Calculated properties

## Mn3Pd4Ga [I4/mmm]
DFT (r2SCAN) results
density of states at the Fermi level: 0.30 per eV per atom

## Y2Pt4InAl [P-3m1, No. 164]
DFT (r2SCAN) results
density of states at the Fermi level: 0.50 per eV per atom